Computed values

[r2SCAN+rVV10] dysprosium mercury selenide (Dy4HgSe2) (space group I4/mmm, tetragonal) (remark: 4f moments left out): total magnetic moment = 0.00 μB per formula unit
[vdW-DF-cx] Heusler TiCo2Al (space group Fm-3m): total magnetic moment per formula unit = 0.94 μB